Simulation summary

With r2SCAN+rVV10, we obtain for trigonal ordered GeS0.5SeTe0.5 (P3m1) a unit-cell volume (6 atoms) of 139.6 Å³.